Computed values

1. AgGaGeSe4 (space group I-4): r2SCAN+rVV10 first moment of the normalized silver partial phonon density of states 80 cm⁻¹, first moment of the normalized gallium partial phonon density of states 171 cm⁻¹, first moment of the normalized germanium partial phonon density of states 201 cm⁻¹, first moment of the normalized selenium partial phonon density of states 150 cm⁻¹
2. TaFeB (space group P-62m): r2SCAN meta-GGA first moment of the normalized tantalum partial phonon density of states 161 cm⁻¹, first moment of the normalized iron partial phonon density of states 262 cm⁻¹, first moment of the normalized boron partial phonon density of states 536 cm⁻¹
3. O3-type sodium chromium disulfide: r2SCAN meta-GGA first moment of the normalized sodium partial phonon density of states 170 cm⁻¹, first moment of the normalized chromium partial phonon density of states 231 cm⁻¹, first moment of the normalized sulfur partial phonon density of states 253 cm⁻¹